Crystal & Space group & Theory & Phonon energy at which the cumulative resistivity at 77 K reaches 50% of its total [meV] \\
\hline
CaPdAl & Pbcm & DFT-r2SCAN & 13 \\
YGe$_2$ & Cmmm & DFT-r2SCAN & 8.7 \\